{"compound": "Y2Sc4SiS5", "space_group": "C2/m", "method": "PBEsol", "conventional cell volume (24 atoms) [Å³]": 450.0}
{"compound": "hafnium germanate", "space_group": "Pnc2", "method": "MACE-MPA-0 (machine-learned potential)", "remark": "doubtful: it relaxed to a cell whose proportions differ from the given one's by over 8%", "conventional cell volume (12 atoms) [Å³]": 124.8}
{"compound": "Al3InN3Sb", "space_group": "Cm", "method": "PBEsol", "conventional cell volume [Å³]": 251.0, "number of formula units Z": 2}
{"compound": "cadmium diarsenide", "space_group": "I4122", "method": "PET-OMAD-S (machine-learned potential)", "conventional cell volume (12 atoms) [Å³]": 297.3, "volume per atom [Å³]": 24.78}
{"compound": "Al4NiFe4W", "space_group": "R-3m", "method": "r²SCAN", "conventional cell volume (hexagonal axes, Z = 3) [Å³]": 357.3}
{"compound": "AuCa4Sb3", "space_group": "P-31m", "method": "r²SCAN", "conventional cell volume [Å³]": 786.0, "number of formula units Z": 3}
{"compound": "Al4Zr5Hf3", "space_group": "Cm", "method": "BEEF-vdW", "conventional cell volume [Å³]": 501.7, "number of formula units Z": 2, "volume per atom [Å³]": 20.91}
{"compound": "ZrAl2N2", "space_group": "R-3m", "method": "optB88-vdW", "conventional cell volume (hexagonal axes, Z = 3) [Å³]": 176.6}
{"compound": "Co4La2Ge3As", "space_group": "Amm2", "method": "HSE06", "remark": "doubtful", "conventional cell volume [Å³]": 365.1, "number of formula units Z": 2, "volume per atom [Å³]": 18.26}
{"compound": "CuCo4WNb2", "space_group": "Pmmm", "method": "PBEsol", "conventional cell volume (Z = 1) [Å³]": 100.3}
{"compound": "FeMn5", "space_group": "Cmmm", "method": "MACE-MPA-0 (machine-learned potential)", "conventional cell volume (12 atoms) [Å³]": 132.4, "volume per atom [Å³]": 11.03}
{"compound": "Cd2AsCl", "space_group": "P3m1", "method": "PBEsol+D3(BJ)", "conventional cell volume (4 atoms) [Å³]": 108.0}
{"compound": "NiLu", "space_group": "Pnma", "method": "r2SCAN+rVV10", "conventional cell volume [Å³]": 145.2, "number of formula units Z": 4}
{"compound": "Ni2NaSbO4", "space_group": "P4/nmm", "method": "PBE+U", "conventional cell volume [Å³]": 243.7, "number of atoms in the cell": 16, "volume per atom [Å³]": 15.23}
{"compound": "LaCaN2H", "space_group": "R3m", "method": "r2SCAN+rVV10", "conventional cell volume (hexagonal axes) [Å³]": 212.0, "number of formula units Z": 3}
{"compound": "ordered SiSe1.5S0.5", "space_group": "P21", "method": "SCAN+rVV10", "conventional cell volume [Å³]": 308.9, "number of atoms in the cell": 12}